DFT results

* Ca2HfPt7P3 [I-4m2]: r²SCAN colour CIELAB (L*) 75, colour CIELAB (a*) 1, colour CIELAB (b*) 3, colour CIELAB (C*) 3
* cubic Ba₂PtInO₆ [Fm3̄m, no. 225]: r²SCAN colour CIELAB (L*) 45, colour CIELAB (a*) 5, colour CIELAB (b*) -9, colour CIELAB (C*) 10